First-principles data

## Pd8Bi (301) surface in I4/mmm
RPBE results
adsorption energy of H by RPBE: -0.48 eV